{"formula": "monoclinic Zn₄Pb₃SiAs₈", "sg": "C2", "xc": "DFT-r2SCAN", "unit cell volume [Å³]": 810.0, "number of formula units Z": 2}
{"formula": "orthorhombic NbW₃Se₈", "sg": "Pmm2", "xc": "GFN1-xTB (tight binding)", "volume of the unit cell (12 atoms) [Å³]": 221.6}
{"formula": "tetragonal Fe₂Pt₃Ni", "sg": "P4/mmm", "xc": "DFT-PBEsol", "conventional cell volume [Å³]": 79.29, "number of atoms in the cell": 6}
{"formula": "rhombohedral ordered TiGe₀.₂₅Si₀.₇₅", "sg": "R3", "xc": "MACE-MPA-0 (machine-learned potential)", "unit cell volume (hexagonal axes) [Å³]": 368.2, "number of atoms in the cell": 24}
{"formula": "monoclinic Ga₃AlAsP₂Sb", "sg": "Cm", "xc": "DFT-PBEsol", "cell volume [Å³]": 369.5, "number of formula units Z": 2}
{"formula": "triclinic SOF₂", "sg": "P1", "xc": "r2SCAN+D3(BJ)", "unit cell volume (4 atoms) [Å³]": 63.20}
{"formula": "hexagonal Nb₂NiAl₃", "sg": "P6₃/mmc", "xc": "DFT-r2SCAN", "unit cell volume [Å³]": 177.4, "number of atoms in the cell": 12}
{"formula": "tetragonal Hf₅FeAg₄", "sg": "P4/mmm", "xc": "DFT-HSE06", "remark": "doubtful: the cell isn't fully relaxed", "cell volume [Å³]": 192.4, "number of formula units Z": 1}
{"formula": "rhombohedral InN", "sg": "R3m", "xc": "r2SCAN+rVV10", "unit cell volume (hexagonal axes, 18 atoms) [Å³]": 278.6, "volume per atom [Å³]": 15.48}
{"formula": "Ruddlesden-Popper Sr₃Mo₂O₇", "sg": "I4/mmm", "xc": "PET-OMat-S (machine-learned potential)", "volume of the unit cell [Å³]": 344.3, "number of formula units Z": 2}
{"formula": "ferroelectric LiTaO₃", "sg": "R3c", "xc": "vdW-DF-cx", "unit cell volume (hexagonal axes) [Å³]": 319.2, "number of formula units Z": 6, "volume per atom [Å³]": 10.64}
{"formula": "rhombohedral ZnAlPS", "sg": "R3m", "xc": "DFT-PBE", "unit cell volume (hexagonal axes) [Å³]": 246.1, "number of formula units Z": 3}
{"formula": "trigonal NiSbTe", "sg": "P3m1", "xc": "DFT-PBE", "volume of the unit cell [Å³]": 69.12, "number of formula units Z": 1}
{"formula": "BaRh3O6", "sg": "Cmcm", "xc": "DFT-r2SCAN", "unit cell volume (40 atoms) [Å³]": 591.6, "volume per atom [Å³]": 14.79}
{"formula": "orthorhombic Ge₂SeTe", "sg": "Pmc2₁", "xc": "r2SCAN+rVV10", "volume of the conventional unit cell [Å³]": 209.2, "number of formula units Z": 2, "volume per atom [Å³]": 26.16}
{"formula": "monoclinic Ni₃Sn₂Sb₂", "sg": "C2/m", "xc": "DFT-PBEsol", "conventional cell volume (14 atoms) [Å³]": 248.7}
{"formula": "ZrMoSi4", "sg": "P2", "xc": "DFT-PBEsol", "unit cell volume (Z = 3) [Å³]": 263.9}
{"formula": "rhombohedral NaGdSe₂", "sg": "R3̄m", "xc": "HSEsol", "unit cell volume (hexagonal axes, Z = 3) [Å³]": 305.4}
{"formula": "tetragonal YZr₃Cu₂", "sg": "P4mm", "xc": "r2SCAN+D3(BJ)", "unit cell volume [Å³]": 120.2, "number of atoms in the cell": 6, "volume per atom [Å³]": 20.04}
{"formula": "rhombohedral ordered RuGe₀.₇₅Sn₀.₂₅", "sg": "R3", "xc": "PET-MAD-S 1.6+D3(BJ) (machine-learned potential)", "conventional cell volume (hexagonal axes, 24 atoms) [Å³]": 357.7}
{"formula": "cubic ReO₃", "xc": "PET-OMAD-S (machine-learned potential)", "cell volume [Å³]": 52.65, "number of atoms in the cell": 4}
{"formula": "CrGa2O4", "sg": "P-3m1", "xc": "rVV10", "conventional cell volume (Z = 1) [Å³]": 84.13}
{"formula": "orthorhombic Sn₃PbSi₂", "sg": "Imm2", "xc": "DFT-r2SCAN", "unit-cell volume (12 atoms) [Å³]": 368.0, "volume per atom [Å³]": 30.67}
{"formula": "Cu2In2Se3S", "sg": "C2", "xc": "DFT-r2SCAN", "cell volume V [Å³]": 378.9, "number of atoms in the cell": 16}
{"formula": "La4Cu4S7O", "sg": "R3m", "xc": "MACE-MPA-0 (machine-learned potential)", "unit cell volume (hexagonal axes) [Å³]": 1303, "number of formula units Z": 3}
{"formula": "CePmN2", "sg": "Fd-3m", "xc": "DFT-r2SCAN", "cell volume V (64 atoms) [Å³]": 1047, "volume per atom [Å³]": 16.36}
{"formula": "LuCoGa5", "sg": "P4/mmm", "xc": "DFT (LDA)", "unit-cell volume (7 atoms) [Å³]": 108.7}
{"formula": "orthorhombic MoW₂O₉", "sg": "Cmmm", "xc": "DFT-PBEsol", "volume of the conventional unit cell (24 atoms) [Å³]": 358.5, "volume per atom [Å³]": 14.94}
{"formula": "Cr3Pd", "sg": "Pm-3n", "xc": "DFT-PBEsol", "unit-cell volume [Å³]": 97.04, "number of formula units Z": 2}
{"formula": "cubic Nb₃Bi", "sg": "Pm3̄n", "xc": "DFT-r2SCAN", "unit-cell volume [Å³]": 153.4, "number of formula units Z": 2, "volume per atom [Å³]": 19.18}
{"formula": "Ir4In3Sn3", "sg": "P2/m", "xc": "DFT-PBEsol", "cell volume (10 atoms) [Å³]": 192.8}
{"formula": "half-Heusler TiPtGe", "xc": "DFT-PBEsol", "unit-cell volume (12 atoms) [Å³]": 206.9}